Formula & Symmetry & Method & r2SCAN isobaric heat capacity at 300 K [J/(mol K)] \\
\hline
TlRaO$_{3}$ & #221 & r2SCAN, quasi-harmonic to first order, at constant pressure, with the electrons' part, if any & 119.0 \\
KErO$_{2}$ & #166 & r2SCAN, quasi-harmonic to first order, at constant pressure, with the electrons' part, if any & 87.2 \\
AlNbO$_{3}$ & #29 & r2SCAN, quasi-harmonic to first order, at constant pressure, with the electrons' part, if any & 85.0 \\
RuSi$_{2}$ & #64 & r2SCAN, quasi-harmonic to first order, at constant pressure, with the electrons' part, if any & 63.0 \\